Calculated properties

At the r2SCAN+U level, AsNi3O6 (P-1) shows a unit cell volume (20 atoms) of 207.6 Å³.
At the LDA level, 4H-silicon carbide (P63mc) shows a unit cell volume (8 atoms) of 81.70 Å³.
At the rigid-ion Morse (force field) level, Ge2MgO6Zn (Cm) shows a unit cell volume (20 atoms) of 218.8 Å³.
According to r2SCAN, AlCaHSi (P3m1) has a unit cell volume of 69.76 Å³ and a number of formula units Z of 1.
According to HSEsol, CsPdS2Tl (Cm) has a unit cell volume (10 atoms) of 266.1 Å³.
According to LAK, γ-MoC (P-6m2) has a unit cell volume (Z = 1) of 21.19 Å³.
At the optB88-vdW level, 1T-HfS2 (P-3m1) shows a unit cell volume (3 atoms) of 66.44 Å³.
At the HSE06 level, FeNiSe4 (P21/c) (remark: doubtful) shows a unit cell volume (Z = 2) of 211.5 Å³ and a volume per atom of 17.62 Å³.
At the PET-MAD-S 1.6 (machine-learned potential) level, AsCaIn2 (P4/mmm) shows a unit cell volume of 98.00 Å³ and a number of formula units Z of 1.
According to PBEsol, CrO6PbReSr (F-43m) (remark: doubtful) has a unit cell volume of 473.7 Å³ and a number of formula units Z of 4.
At the PBEsol level, C4Hf3N2Zr3 (P321) shows a unit cell volume of 146.1 Å³, a number of formula units Z of 1 and a volume per atom of 12.18 Å³.
At the r2SCAN level, copper (Fm-3m) shows a unit cell volume (4 atoms) of 45.79 Å³.
According to LDA, GeMo2Si3 (P4mm) has a unit cell volume of 81.04 Å³, a number of atoms in the cell of 6 and a volume per atom of 13.51 Å³.
According to r2SCAN+D4, H4Mg3O5 (P-3m1) has a unit cell volume of 96.88 Å³, a number of atoms in the cell of 12 and a volume per atom of 8.073 Å³.
At the MS1 level, Co2W (C2/m) shows a unit cell volume (Z = 4) of 141.3 Å³.
According to r2SCAN+rVV10, Br7CsGaSb (Cmc21) has a unit cell volume (Z = 4) of 1408 Å³.
According to MEAM (force field), CoPd (R-3m) has a unit cell volume (hexagonal axes, Z = 3) of 78.96 Å³.
At the PBEsol level, Br4Cs2I2W (I4/mmm) shows a unit cell volume of 630.4 Å³ and a number of formula units Z of 2.
According to PBE+U, CoF12K4Pd3 (P-1) has a unit cell volume of 308.6 Å³ and a number of formula units Z of 1.
At the r2SCAN+U level, CrCs3F5 (P4/mbm) shows a unit cell volume (Z = 2) of 393.8 Å³.
According to r2SCAN, Ge15O48RuSn8 (P1) has a unit cell volume (Z = 1) of 966.2 Å³ and a volume per atom of 13.42 Å³.
At the r2SCAN+D3(BJ)-ATM level, Hg3SSe2 (Cc) shows a unit cell volume (24 atoms) of 671.5 Å³.
At the PBE level, L21 CeCu2In shows a unit cell volume (16 atoms) of 308.8 Å³.
According to MS-B86bl, AlIn2PdPtRhZr3 (Pm) has a unit cell volume (Z = 1) of 167.8 Å³.
According to PBE0, AlNO2Zn2 (Cmc21) has a unit cell volume (24 atoms) of 272.8 Å³.
At the optB88-vdW level, HfSSe (P21/m) shows a unit cell volume (Z = 2) of 145.3 Å³.
According to MACE-MPA-0 (machine-learned potential), Al4As7GaIn3Sb (Pm) has a unit cell volume of 421.4 Å³, a number of formula units Z of 1 and a volume per atom of 26.34 Å³.
According to PET-MAD-S 1.6+D3(BJ) (machine-learned potential), ZnInPS (Cm) has a unit cell volume (Z = 2) of 180.4 Å³ and a volume per atom of 22.56 Å³.
At the PBEsol level, HgMn3Te4 (Pm) (remark: not the ground state) shows a unit cell volume of 250.0 Å³, a number of atoms in the cell of 8 and a volume per atom of 31.25 Å³.
According to PBEsol, pyrite-type silicon diphosphide has a unit cell volume of 185.1 Å³ and a number of atoms in the cell of 12.
At the r2SCAN level, CoNi2Pt2 (C2) shows a unit cell volume of 127.4 Å³ and a number of atoms in the cell of 10.
According to PET-MAD-S 1.6 (machine-learned potential), HfSi2Zr (P21/m) has a unit cell volume of 138.5 Å³ and a number of formula units Z of 2.